DFT results

HSE06+D3 run on tetragonal potassium chloropalladite (space group P4/mmm, No. 123) finished: ΔEf = -1.62 eV atom⁻¹; vs expt.: formation enthalpy = -1.6044 eV/atom (single crystal, 298 K)
r²SCAN run on monoclinic CsKMnSe4 (space group Cc, No. 9) finished: ΔEf = -0.93 eV atom⁻¹
r²SCAN+rVV10 run on orthorhombic rubidium germanium triiodide (space group P2_12_12_1, No. 19) finished: ΔEf = -0.89 eV atom⁻¹
rev-vdW-DF2 run on monoclinic KAsS2 (space group C2/c, No. 15) finished: ΔEf = -0.70 eV atom⁻¹
GGA-PBEsol run on tetragonal RbLiO (space group P4/nmm, No. 129) finished: ΔEf = -1.43 eV atom⁻¹
r²SCAN run on tetragonal rhenium disilicide (space group P4/mmm, No. 123) finished: ΔEf = -0.13 eV atom⁻¹; vs expt.: ReSi2 (phase not stated): formation enthalpy = -90.3 kJ/mol (298 K)
GGA-PBEsol run on γ-molybdenum monocarbide (space group P-6m2, No. 187) finished: ΔEf = -0.23 eV atom⁻¹; vs expt.: formation enthalpy = -8.4 kJ/mol (simple hexagonal, 298 K)
r²SCAN run on SrYbIn4 (space group P-6m2) finished: ΔEf = -0.59 eV atom⁻¹
r²SCAN+rVV10 run on TaWTe (space group P4/nmm) finished: ΔEf = -0.06 eV atom⁻¹
r²SCAN run on orthorhombic Cu2ZnSiTe4 (space group Pmn2_1, No. 31) finished: ΔEf = -0.23 eV atom⁻¹
GGA-PBE run on WC-type rhenium monocarbide finished: ΔEf = 0.22 eV atom⁻¹
r²SCAN run on hexagonal Ca2SbO3(OH)3 (space group P6_3cm, No. 185) finished: ΔEf = -2.02 eV atom⁻¹
r²SCAN+U run on hexagonal ferric fluoride (space group P6_3/mmc, No. 194) finished: ΔEf = -2.51 eV atom⁻¹; vs expt.: FeF3 (trigonal, R-3c): formation enthalpy = -1042 kJ/mol
GGA-PBEsol run on tetragonal Na2BaNCl (space group P4/mmm, No. 123) finished: ΔEf = -0.73 eV atom⁻¹
MS2 run on trigonal lithium gallium disulfide (space group P3m1, No. 156) (remark: doubtful: it includes the strain energy of another functional's geometry) finished: ΔEf = -0.75 eV atom⁻¹
r²SCAN run on trigonal FeW4N6 (space group P-3m1, No. 164) finished: ΔEf = -0.30 eV atom⁻¹